DFT results

crystal	space group	method	result
Ge2PtRuZr2	Pmc2_1, orthorhombic	r2SCAN meta-GGA	cell volume V (12 atoms) 203.2 Å³; volume per atom 16.94 Å³
K2OsO2F4	I4/mmm	r2SCAN+rVV10	unit cell volume 275.2 Å³; number of atoms in the cell 18
CdHg4Se5	Imm2, orthorhombic	DFT-LDA	volume of the unit cell (20 atoms) 563.7 Å³; volume per atom 28.18 Å³
CHgTa2	P6_3/mmc, hexagonal	r2SCAN+rVV10	cell volume (Z = 2) 121.9 Å³
As2Ga5PSb2	R3m, rhombohedral	DFT (PBE)	unit cell volume (hexagonal axes) 780.1 Å³; number of formula units Z 3
B27 CuY	-	r2SCAN+rVV10	volume of the conventional unit cell (8 atoms) 169.6 Å³
Sc7AlN8	C2/m	DFT (PBEsol)	unit-cell volume 347.6 Å³; number of formula units Z 2; volume per atom 10.86 Å³
MgCoGa2	P21/c	DFT (PBE)	cell volume 246.2 Å³; number of formula units Z 4
GaHfNbO6	I-4, tetragonal	r2SCAN meta-GGA	unit cell volume (72 atoms) 823.7 Å³
Mo2Te3	P-1, triclinic	r2SCAN+rVV10	unit cell volume (30 atoms) 795.3 Å³; volume per atom 26.51 Å³
AcNpO6Ti	P312, trigonal	r2SCAN meta-GGA	cell volume V 137.0 Å³; number of atoms in the cell 9
MoSeS	P-3m1	r2SCAN+rVV10	unit cell volume (Z = 2) 117.1 Å³; volume per atom 19.52 Å³